Simulation summary

DFT-LDA predicts that BaSrAgBi (space group F4̄3m, No. 216) (+2% biaxial strain in the (111) plane) has a strain energy E_s of 5.141 meV/atom and an average in-plane stress (σ_xx + σ_yy)/2 (tensile > 0) of 1.304 GPa.